Q: What does HSE06 give for monoclinic AgAuO2 in P2_1/c, No. 14?
A: The total spin moment is 0.00 μB/formula unit.

Task: estimate the r2SCAN+rVV10 result for AgCl in P63/mmc.
Answer: total magnetic moment 0.00 μB per formula unit

Q: What does PBE give for rhombohedral B2Ir7La3 in R-3m, No. 166?
A: The net magnetic moment is 0.00 μB/formula unit.

Task: estimate the HSE06+D3 result for trigonal GeSb4Se7 in P-3m1, No. 164.
Answer: magnetic moment 0.00 μB/formula unit

Q: What does r2SCAN+U give for tetragonal NaO2V in I4_1/a, No. 88?
A: The total spin moment per formula unit is 0.00 μB.

Q: What does r2SCAN give for triclinic BiLuO4 in P-1, No. 2?
A: The total spin moment per formula unit is 0.00 μB.

Task: estimate the r2SCAN result for triclinic AsMo5ReTe7 in P1, No. 1.
Answer: total spin moment per formula unit 0.00 μB

Task: estimate the r2SCAN+U result for tetragonal BeF6Mn2 in I4_1/acd, No. 142.
Answer: magnetic moment 0.00 μB/formula unit

Task: estimate the PBEsol result for tetragonal Co3Cu3FeNb in P-4m2, No. 115 (remark: another spin order may be lower).
Answer: total spin moment 4.55 μB per formula unit

Task: estimate the HSE06 result for monoclinic Bi8In3Nb4O28P in P2/m, No. 10.
Answer: total magnetic moment 2.00 μB per formula unit

Task: estimate the r2SCAN result for monoclinic AgHf8O48Ti15 in Cm, No. 8 (remark: the magnetic order is undecided).
Answer: total spin moment per formula unit 1.00 μB

Task: estimate the r2SCAN+rVV10 result for Zn2SiTe4 in I-4.
Answer: total magnetic moment 0.00 μB per formula unit

Q: What does r2SCAN give for LiBa2CuN2 in P42/mnm?
A: The total spin moment is 0.00 μB/formula unit.

Task: estimate the r2SCAN+rVV10 result for Li2IrSb in F-43m.
Answer: net magnetisation per formula unit 0.00 μB

Task: estimate the r2SCAN+rVV10 result for triclinic Cu2O4Se in P-1, No. 2.
Answer: total spin moment 0.00 μB per formula unit

Q: What does r2SCAN give for NaBaPtH5 in Imm2?
A: The net magnetic moment is 0.00 μB/formula unit.

Task: estimate the r2SCAN result for CeZr3C2N2 in R-3m (remark: the magnetic order is undecided).
Answer: magnetic moment 0.00 μB per formula unit

Q: What does LDA give for monoclinic GaMnNi3 in C2/c, No. 15 (remark: other calculations of this phase find no net moment)?
A: The magnetic moment is 3.75 μB/formula unit.

Q: What does LDA give for cubic AuCo7 in Fm-3m, No. 225 (remark: another spin order may be lower)?
A: The total magnetic moment is 11.05 μB per formula unit.

Q: What does r2SCAN+U give for double perovskite La2MnO6Ti?
A: The total spin moment per formula unit is 0.00 μB.

Q: What does r2SCAN give for monoclinic AuPr2Rh in P2_1/m, No. 11 (remark: 4f moments left out)?
A: The net magnetic moment is 0.00 μB per formula unit.

Task: estimate the r2SCAN result for cubic CoGaNiSc in F-43m, No. 216.
Answer: magnetic moment per formula unit 0.00 μB

Q: What does r2SCAN+rVV10 give for tetragonal BaI4Tl2 in I4/mmm, No. 139?
A: The net magnetic moment is 0.00 μB per formula unit.

Task: estimate the r2SCAN+rVV10 result for rhombohedral Br6Cs3Sb in R-3, No. 148.
Answer: total spin moment 0.00 μB per formula unit